crystal & space group & functional & result \\
\hline
In$_{2}$GaB$_{2}$N$_{5}$ & Cm & PET-MAD-S 1.6 (machine-learned potential) & volume of the conventional unit cell 202.8 Å³; number of atoms in the cell 20; volume per atom 10.14 Å³ \\
InGa$_{2}$ & I4$_{1}$/amd & HISS & unit cell volume 255.8 Å³; number of atoms in the cell 12 \\